Computed values

At the r2SCAN level, herderite (CaBe(PO<sub>4</sub>)F) (at T = 300 K) shows a lattice thermal conductivity within one 100 nm grain (a) of 2.4 W/(m K), a lattice thermal conductivity within one 100 nm grain (b) of 3.4 W/(m K) and a lattice thermal conductivity within one 100 nm grain (c) of 3.7 W/(m K).